Simulation summary

Task: estimate the rev-vdW-DF2 result for TaWTe4 (P-6m2, hexagonal).
Answer: cell volume V (Z = 1) 157.1 Å³

Task: estimate the r2SCAN result for AlLiN (P-3m1, trigonal).
Answer: cell volume V 61.74 Å³ and number of atoms in the cell 6

Q: What does r2SCAN give for Pt2ZrIn (Pmmn)?
A: The cell volume V (8 atoms) is 142.9 Å³.

Q: What does r2SCAN give for AlAu3Y (P2_1/m, monoclinic)?
A: The cell volume V (10 atoms) is 193.7 Å³.

Task: estimate the r2SCAN result for Fe4VMg (F-43m, cubic) (remark: doubtful).
Answer: cell volume V 321.2 Å³ and number of formula units Z 4

Task: estimate the r2SCAN result for ZrTa5C5 (C2/m).
Answer: cell volume V (Z = 2) 269.3 Å³

Task: estimate the r2SCAN+rVV10 result for PtZr3S3Se5 (P3m1, trigonal).
Answer: cell volume V (Z = 1) 280.7 Å³ and volume per atom 23.40 Å³

Task: estimate the r2SCAN result for In3AgCu2Y2Ca (Amm2, orthorhombic).
Answer: cell volume V (Z = 2) 396.7 Å³

Task: estimate the PBEsol result for CaSr3K2Rb2P4 (Fmm2, orthorhombic).
Answer: cell volume V 1661 Å³ and number of formula units Z 4

Q: What does MACE-MPA-0 (machine-learned potential) give for NbLuSr2O6 (C2/m, monoclinic)?
A: The cell volume V (Z = 2) is 283.9 Å³.

Q: What does PET-MAD-S 1.6 (machine-learned potential) give for WMoN (P4/nmm)?
A: The cell volume V is 71.86 Å³, the number of atoms in the cell is 6 and the volume per atom is 11.98 Å³.

Task: estimate the PBEsol result for Bi3Sc4Lu2Te3 (C2/m, monoclinic).
Answer: cell volume V (Z = 2) 627.5 Å³ and volume per atom 26.14 Å³

Q: What does r2SCAN+D4 give for S2O7I6Cl4 (P1)?
A: The cell volume V is 524.0 Å³, the number of atoms in the cell is 19 and the volume per atom is 27.58 Å³.

Q: What does vdW-DF2 give for Al3In4P6Sb (R3m, rhombohedral)?
A: The cell volume V (hexagonal axes, Z = 3) is 1128 Å³.

Task: estimate the r2SCAN result for CuBrCl (Cm, monoclinic).
Answer: cell volume V (6 atoms) 150.7 Å³ and volume per atom 25.11 Å³

Q: What does PET-OMAD-S (machine-learned potential) give for W3MoSr2S12 (C2, monoclinic)?
A: The cell volume V is 829.4 Å³ and the number of formula units Z is 2.

Task: estimate the PBEsol result for Pd3Co5 (R3m, rhombohedral).
Answer: cell volume V (hexagonal axes, Z = 3) 292.9 Å³

Q: What does PBEsol give for HfGeW2Si2 (Amm2, orthorhombic)?
A: The cell volume V (12 atoms) is 183.1 Å³ and the volume per atom is 15.26 Å³.

Task: estimate the PET-OMat-S (machine-learned potential) result for TiAl (Cmcm).
Answer: cell volume V 132.5 Å³ and number of formula units Z 4

Q: What does r2SCAN give for Pd2CsSi2 (I4/mmm, tetragonal)?
A: The cell volume V is 253.2 Å³ and the number of formula units Z is 2.

Q: What does PBE+D3(BJ) give for ZrHf2S5Te (P3m1, trigonal)?
A: The cell volume V (9 atoms) is 203.7 Å³ and the volume per atom is 22.63 Å³.

Q: What does r2SCAN give for Li2PaTiS4 (P2/m)?
A: The cell volume V is 149.8 Å³, the number of atoms in the cell is 8 and the volume per atom is 18.73 Å³.

Q: What does r2SCAN give for MoMg3Li5O8F (R3, rhombohedral)?
A: The cell volume V (hexagonal axes) is 490.9 Å³ and the number of atoms in the cell is 54.

Task: estimate the PBEsol result for Al5Ni2RhCo2 (Amm2, orthorhombic).
Answer: cell volume V 237.8 Å³ and number of formula units Z 2

Task: estimate the r2SCAN+rVV10 result for SnTb3Te2 (C2/c, monoclinic).
Answer: cell volume V 706.3 Å³ and number of formula units Z 4

Task: estimate the PET-OMAD-S (machine-learned potential) result for Ga4Ti2Y (I4/mmm, tetragonal).
Answer: cell volume V 239.1 Å³, number of atoms in the cell 14 and volume per atom 17.08 Å³

Task: estimate the r2SCAN+D3(BJ)-ATM result for SnAlPd2 (P2_1/c, monoclinic).
Answer: cell volume V (Z = 4) 274.6 Å³ and volume per atom 17.16 Å³

Task: estimate the PBEsol result for Al4Pt2Mo (R-3m, rhombohedral).
Answer: cell volume V (hexagonal axes, 21 atoms) 325.0 Å³

Task: estimate the PET-OMAD-S+D3(BJ) (machine-learned potential) result for C4H6O2Te2 (P-1).
Answer: cell volume V 335.5 Å³ and number of formula units Z 2

Q: What does r2SCAN+U give for Mg3Mo2O6 (C2/c)?
A: The cell volume V (44 atoms) is 473.4 Å³ and the volume per atom is 10.76 Å³.

Q: What does PBEsol give for Au3Fe2Ge (P6_3/mmc, hexagonal)?
A: The cell volume V is 201.2 Å³ and the number of formula units Z is 2.

Task: estimate the r2SCAN+rVV10 result for AuBaF (P4/nmm, tetragonal).
Answer: cell volume V 142.7 Å³ and number of formula units Z 2